First-principles data

Within HSE06, Sr$_{4}$NiFe$_{3}$O$_{12}$ [Im$\bar{3}$m] is found to have a computed band gap in one spin channel of 2.39 eV. Sr$_{3}$MnN$_{3}$ [P6$_{3}$/m] was studied in HSE06, where its computed band gap in one spin channel equals 1.31 eV. Ni4(PO4)3 [I-42d] was studied in HSE06, where its computed band gap in one spin channel equals 5.23 eV. Within HSE06, CuMn$_{4}$AlSe$_{8}$ [F$\bar{4}$3m] is found to have a computed band gap in one spin channel of 1.56 eV. LiTl$_{2}$IrO$_{6}$ [C2/m] was studied in HSE06, where its computed band gap in one spin channel equals 0.97 eV. RbMg(SO$_{4}$)$_{2}$ [P$\bar{3}$] was studied in HSE06, where its computed band gap in one spin channel equals 8.23 eV. Within HSE06, RbAgPdF$_{5}$ [Imma] is found to have a computed band gap in one spin channel of 3.59 eV. K$_{2}$LiMnAs$_{2}$ [Ibam] was studied in HSE06, where its computed band gap in one spin channel equals 2.35 eV.